Computed values

Pt8GeSi7 [Pm] by r2SCAN → unit cell volume 244.3 Å³, number of formula units Z 1, volume per atom 15.27 Å³
C10H18O4S2 [P21/c] by r2SCAN+rVV10 → cell volume (Z = 2) 622.2 Å³
In3NSb2 [P3m1] by PBEsol → unit-cell volume (Z = 1) 165.3 Å³
SeCl4 [C2/c] by BEEF-vdW → unit cell volume (Z = 16) 2434 Å³
ScNb2Mo [Immm] by r2SCAN → unit cell volume 147.6 Å³, number of formula units Z 2
CsZn2BO3Cl2 [R32] by PBEsol+D3 → cell volume V (hexagonal axes, 27 atoms) 594.1 Å³
GdYPBr2 [P3m1] by r2SCAN+rVV10 → cell volume 136.7 Å³, number of formula units Z 1
orthorhombic calcium dichloride [Pnnm] by r2SCAN+rVV10 → volume of the conventional unit cell 164.2 Å³, number of atoms in the cell 6